Computed values

When CsUVBr6 (P312) is calculated with r2SCAN+U+rVV10, the energy separation to the next valence band of the same spin is 0.00 eV.

We ran r2SCAN on MnCo₂Al₄ (I4/mmm, no. 139) and found that its G-modulus is 89 GPa and its Young's modulus E is 217 GPa.

We ran HSE06+BSE on Mg2HfTiO6 (R3) and found that its binding energy of the lowest Q = 0 exciton is 1.047 eV, its first bright exciton energy EX is 4.330 eV and its BSE refractive index at 589 nm is 2.145.

When Nb₂MoAl (Ama2, no. 40) is calculated with r2SCAN+SOC, the electronic density of states near the Fermi level (within about 0.2 eV) is 1.184 states/eV per atom.